{"formula": "ordered Sr0.5Ca0.5Se", "sg": "R-3m", "xc": "r2SCAN+rVV10", "K/G": 1.49, "longitudinal sound velocity vL [km s⁻¹]": 4.73, "shear-wave speed cs [km s⁻¹]": 2.81, "mean sound velocity vm [km s⁻¹]": 3.12, "Debye temperature (ΘD) [K]": 305, "minimum lattice thermal conductivity [W/(m K)]": 0.62}
{"formula": "CsF5Pd2", "sg": "Imma", "xc": "r2SCAN meta-GGA", "net magnetization [μB/atom]": 0.00}
{"formula": "LaMo2N6Y", "sg": "Amm2", "case": "ε_biax = -2.25% in the (010) plane, all other strains zero", "xc": "HISS", "calculated energy band gap [eV]": 1.92}
{"formula": "BGaO4Sn", "sg": "Pnma", "xc": "r2SCAN meta-GGA", "boron electric field gradient (Vzz) [×10²¹ V/m²]": 2.51, "boron electric field gradient (EFG) asymmetry parameter": 0.10, "B NQCC (absolute value) [MHz]": 2.47, "B NQR frequency ν_NQR (highest line) [MHz]": 1.24}